Within DFT (r2SCAN), SrCaMnN3 in Cc is found to have a cell volume (Z = 4) of 365.8 Å³.